DFT results

DFT-PBEsol predicts that InAl5As4Sb2 (P3m1, #156) has a unit-cell volume of 308.8 Å³ and a number of formula units Z of 1.
PET-OMAD-S+D3(BJ) (machine-learned potential) gives RbHg2GaTe4 (I222, #23) (remark: doubtful: it relaxed to a cell whose proportions differ from the given one's by over 8%) a unit-cell volume (Z = 2) of 515.9 Å³.
r2SCAN+U+rVV10 gives Ag5NiBr8 (Immm) a unit-cell volume (Z = 2) of 700.0 Å³.
DFT-PBEsol predicts that LiCa2AgBr6 (R3, #146) has a unit-cell volume (hexagonal axes) of 832.0 Å³ and a number of atoms in the cell of 30.
r2SCAN+rVV10 predicts that Ge4V4Re2O25 (P-1, #2) has a unit-cell volume of 532.7 Å³ and a number of formula units Z of 1.
DFT-PBEsol gives delafossite CuInO2 (R-3m) a unit-cell volume (hexagonal axes, 12 atoms) of 163.6 Å³.
PBEsol+D3 gives Cs2SiF6 (Fm-3m, #225) a unit-cell volume (36 atoms) of 649.2 Å³.
DFT-r2SCAN predicts that PbO2 (Pnma, #62) has a unit-cell volume of 176.6 Å³ and a number of atoms in the cell of 12.
PET-OMAD-S (machine-learned potential) gives Li2CdLa3Pd3 (Amm2, #38) a unit-cell volume (Z = 2) of 396.1 Å³.
PBE+D4 predicts that Sb2SeTe2 (R-3m) has a unit-cell volume (hexagonal axes, 30 atoms) of 897.9 Å³.
DFT-r2SCAN predicts that HfTiAl2 (P4/mmm, #123) has a unit-cell volume of 69.64 Å³ and a number of formula units Z of 1.
DFT (LDA) gives Ta2S3Se (P3m1) a unit-cell volume of 110.9 Å³ and a number of formula units Z of 1.
r2SCAN+rVV10 gives Hg2Zn3O5 (Pc, #7) a unit-cell volume of 1066 Å³ and a number of formula units Z of 8.
DFT-r2SCAN gives NiHg4 (Im-3m) a unit-cell volume (10 atoms) of 224.2 Å³.
DFT-r2SCAN predicts that La4Ni3Os (Pmm2, #25) has a unit-cell volume (Z = 1) of 184.9 Å³.
optB88-vdW gives Bi4SeTe5 (R-3m, #166) a unit-cell volume (hexagonal axes) of 1071 Å³ and a number of formula units Z of 3.
DFT-PBEsol gives La2PdZnSb2O2 (P-4m2) a unit-cell volume of 163.6 Å³ and a number of formula units Z of 1.
DFT-r2SCAN predicts that V2Os3 (I4/mmm, #139) has a unit-cell volume of 138.0 Å³ and a number of atoms in the cell of 10.
DFT-r2SCAN predicts that Sr2MgPd2 (Fdd2) has a unit-cell volume (Z = 8) of 1035 Å³.
r2SCAN+rVV10 gives AcAuSb2 (P4/nmm, #129) a unit-cell volume of 223.4 Å³ and a number of formula units Z of 2.
r2SCAN+rVV10 gives AgBi4S7 (Cm, #8) a unit-cell volume of 587.0 Å³ and a number of formula units Z of 2.
AM05 predicts that K3Cr2P3S12 (P21/c, #14) (remark: it relaxed far from the starting structure) has a unit-cell volume (80 atoms) of 2290 Å³.
DFT-r2SCAN predicts that rock-salt CsF has a unit-cell volume (Z = 4) of 217.3 Å³.
r2SCAN+rVV10 gives calcite-type AlBO3 a unit-cell volume (hexagonal axes, Z = 6) of 236.1 Å³ and a volume per atom of 7.870 Å³.